First-principles data

crystal, space group, case, theory, remark, result, experimental value
IrTcCaSi2, I-4m2, -, DFT-r2SCAN, -, mean imaginary dielectric constant ε₂ due to interband transitions at wavelengths of 800 to 2500 nm 27, -
AuScSb2, Cm, -, DFT-r2SCAN, -, principal EFG component V_zz at the Sc site -0.76 ×10²¹ V/m²; electric field gradient asymmetry η at the scandium nucleus 0.04; Sc quadrupolar coupling constant C_Q (absolute value) 4.05 MHz; highest nuclear quadrupole resonance frequency of scandium 0.867 MHz, -
AlZnAsS, R3m, "F atom occupying a S lattice site (FS), under the most favorable growth conditions for the defect", r2SCAN with HSE06 band edges, -, formation energy with the Fermi level at midgap 1.75 eV, -
BiSe2, C2/m, -, rev-vdW-DF2, -, sliding energy barrier 3.11 meV/Å^2, -
Ni5Si, C2/m, -, DFT-r2SCAN, -, stiffness coefficient c11 343 GPa; stiffness coefficient c12 198 GPa; stiffness coefficient c13 140 GPa; stiffness coefficient c22 302 GPa; stiffness coefficient c23 186 GPa; stiffness coefficient c33 368 GPa, -
Bi2Ag2LaSr, P-3m1, -, DFT-PBEsol, -, bulk modulus K 48 GPa, -
TlPd3O4, Fm-3m, electrons, HSE06 + SOC, -, peak thermoelectric power factor per relaxation time at 300 K 3.1 ×10¹⁰ W/(m K² s); peak thermoelectric power factor per relaxation time at 600 K 8.4 ×10¹⁰ W/(m K² s); peak thermoelectric power factor per relaxation time at 900 K 14 ×10¹⁰ W/(m K² s), -
Ti2MgO5, C2/c, T = 300 K, DFT-r2SCAN, -, cubic anharmonic force as a percentage of the harmonic force at classical thermal displacements 15; four-phonon share of heat-carrying phonon scattering in per cent 6; wave-like tunneling share of κ_L in percent 11, -
PtRh4La2B4, Fmmm, -, DFT-r2SCAN, -, "absorption cross section per particle volume (C_abs/V) for a small sphere immersed in water, 400 to 700 nm 17 μm²/μm³; absorption cross section per particle volume (C_abs/V) for a small sphere immersed in water, 700 to 1350 nm 4.8 μm²/μm³", -
VCrLaCaO6, Pc, -, r2SCAN+U and HSE06, -, frequency of the highest polar LO mode 769 cm-1, -
Ca4NaB3N6, Im-3m, -, DFT-PBEsol, -, heat of formation -1.2 eV per atom, -
Bi2Sr5Te2S6, P-3m1, T = 600 K, r2SCAN+rVV10, -, cutoff frequency for 50% of the phonon heat transport 43 cm-1; cutoff frequency for 90% of the phonon heat transport 123 cm-1, -
Cd2RhNpO8, Cmmm, -, DFT-HSE06, -, calculated band-gap energy 1.8 eV, -
Ba2BiIrO6, R-3, "j: 0.3, double counting: following, bands: pbesol, kelvin: 600", "PBEsol+DMFT at 600 K with J = 0.3 eV, paramagnetic", -, PM-state E_gap (DMFT) 0.0 eV; largest long-lived local moment along one axis in paramagnetic DMFT 1.23 μ_B; max. local √⟨m_z²⟩ (DMFT) 1.751 μ_B, -
AlGa2P3, I-4m2, -, DFT-r2SCAN, -, calculated band-gap energy 1.9 eV, -
film of cubic Ir(100) on trigonal HfSe2(0001), -, -, r2SCAN+rVV10, this method failed a lab check: work of separation, interface separation energy 1.41 J/m^2, -
TiN(111)/4H-SiC(0001) contact with interfacial P_Si substitution, -, 3.05×10¹⁴ atoms/cm², DFT-HSE06, a lone dopant may differ; an idealized interface; the same calculation in r2SCAN failed its lab check on Si and Ge, "relative energy of the dopant on a bulk-like Si site in 4H-SiC, referenced to the main interface site 1.13 eV; substitutional site energy on the silicon sublattice, third atomic layer of 4H-SiC, with the main interface site as zero 0.53 eV; energy of the impurity substituting for Si in the first atomic layer of 4H-SiC, relative to the main interface site 0.00 eV", -
VBa2N3, Cmce, free carriers (electrons), r2SCAN + SOC, -, peak thermoelectric power factor per relaxation time at 300 K 6.3 ×10¹⁰ W/(m K² s); peak thermoelectric power factor per relaxation time at 600 K 17 ×10¹⁰ W/(m K² s); peak thermoelectric power factor per relaxation time at 900 K 26 ×10¹⁰ W/(m K² s), -
PtMo3Ta4, Pmmm, -, DFT-r2SCAN, -, interband imaginary permittivity ε″ at 3 eV 17; interband imaginary permittivity ε″ at 5 eV 16, -
YTb4N3, R3m, -, DFT-r2SCAN, -, mass density 8.16 g cm⁻³; signed distance to the hull of all other phases (positive above) 31 meV/atom; total density of states (TDOS) at E_F 0.21 per eV per atom, -
SiO2, P213, -, DFT-r2SCAN, -, E above hull 11 meV/atom; energy of cohesion 6.46 eV per atom; mass density 2.24 g cm⁻³, "SiO2 (amorphous, fused quartz fiber): density = 2.2 g/cm³; SiO2 (phase not stated): cohesive energy = 1864.9 kJ/mol (standard enthalpy of atomization)"
CrMnKCl5, C2/c, -, r2SCAN+U+rVV10, -, "chlorine 3p occupation number per atom 5.6; chlorine 3p band centre (filled states only, valence band top at zero) -3.43 eV", -
C14H4S12, P-1, +1.2% biaxial strain in the (010) plane, r2SCAN+D3(BJ), -, lattice constant a 6.220 Å; b 6.348 Å; lattice parameter c 12.48 Å; mass density 2.005 g cm⁻³; average nearest-neighbor distance ⟨d_NN⟩ 1.438 Å; shortest H–neighbor distance in the first coordination shell 1.084 Å, -
PuAcK2Te4, P2/m, -, r2SCAN+rVV10, -, effective hole mass parallel to b 0.93 m₀; effective mass of holes at 4° to the a-axis 2.6 m₀; m_h* (4° from c*) 14 m₀, -